Computed values

- BaNi₂P₂ (I4/mmm): r²SCAN ω_log (r2SCAN) 15.3 meV, clean-limit London penetration depth (r2SCAN) 51 nm, coherence length ξ of the defect-free superconductor calculated with the r2SCAN functional 124 nm, Fermi-surface variation of the superconducting energy gap Δ calculated with r2SCAN 50 %, r2SCAN-calculated λ × mean-squared phonon energy 283 meV²